Calculated properties

formula	space group	method	result
Ca$_3$WO$_6$	P2$_1$/c	DFT (r2SCAN)	conventional cell volume 259.2 Å³; number of formula units Z 2
Mg$_4$Hf$_7$N$_{12}$	C2	hybrid DFT (HSE06)	conventional cell volume (46 atoms) 538.2 Å³
HfTi3Nb4	P-4m2	DFT (PBEsol)	conventional cell volume 140.6 Å³; number of formula units Z 1; volume per atom 17.58 Å³
cubic double perovskite Ba$_2$ScTaO$_6$	-	MACE-MPA-0 (machine-learned potential)	conventional cell volume 575.0 Å³; number of formula units Z 4
NiIn$_4$Ag	P4/mmm	MACE-MPA-0 (machine-learned potential)	conventional cell volume (6 atoms) 127.9 Å³
CrRu2Rh6	C2/m	SevenNet-0 (machine-learned potential)	conventional cell volume 252.6 Å³; number of atoms in the cell 18
La$_2$Fe$_5$Co$_9$Zn$_3$	R3m	DFT (r2SCAN)	conventional cell volume (hexagonal axes) 799.1 Å³; number of atoms in the cell 57
ZnPdO$_3$	R$\bar{3}$	vdW-DF-cx	conventional cell volume (hexagonal axes, 30 atoms) 318.0 Å³
Ag40GeSi7O32	Cm	HSEsol	conventional cell volume 2219 Å³; number of atoms in the cell 160
Ta$_2$NbWSe$_8$	P2/m	PET-MAD-S 1.6 (machine-learned potential)	conventional cell volume 265.8 Å³; number of formula units Z 1
Ga$_3$In$_2$N$_4$Sb	Cm	HSE03	conventional cell volume 310.6 Å³; number of atoms in the cell 20
rock salt NbC	Fm$\bar{3}$m	DFT (r2SCAN)	conventional cell volume (8 atoms) 89.98 Å³
Zr$_3$Mo$_3$Si$_2$	R32	PET-OMAD-S (machine-learned potential)	conventional cell volume (hexagonal axes) 397.3 Å³; number of formula units Z 3
InGa3AlAs5	Imm2	PET-MAD-S 1.6 (machine-learned potential)	conventional cell volume 478.4 Å³; number of formula units Z 2; volume per atom 23.92 Å³
YIn$_4$N$_5$	I4/m	PET-MAD-S 1.6 (machine-learned potential)	conventional cell volume (Z = 2) 260.4 Å³
RbLiAmO$_3$	Cmcm	DFT (r2SCAN)	conventional cell volume (24 atoms) 383.0 Å³
GeSiC$_2$	R3m	r2SCAN+rVV10	conventional cell volume (hexagonal axes) 289.3 Å³; number of atoms in the cell 24
Ta2CrWN2	P21/m	DFT (r2SCAN)	conventional cell volume (12 atoms) 141.4 Å³
CuSbTe$_2$	R3m	DFT-LDA	conventional cell volume (hexagonal axes) 364.2 Å³; number of formula units Z 3
IrGeAs	Pmn21	DFT (r2SCAN)	conventional cell volume 102.4 Å³; number of atoms in the cell 6
Ir$_2$Te$_5$	P$\bar{1}$	DFT (r2SCAN)	conventional cell volume 693.6 Å³; number of formula units Z 4
NaLaCdTeO$_6$	Pc	HSEsol	conventional cell volume (20 atoms) 257.0 Å³
La$_3$Cu$_3$P$_4$	I$\bar{4}$3d	DFT (PBEsol)	conventional cell volume 756.0 Å³; number of atoms in the cell 40
Ti$_2$Ge	R$\bar{3}$m	PET-MAD-S 1.6 (machine-learned potential)	conventional cell volume (hexagonal axes, Z = 3) 162.5 Å³; volume per atom 18.05 Å³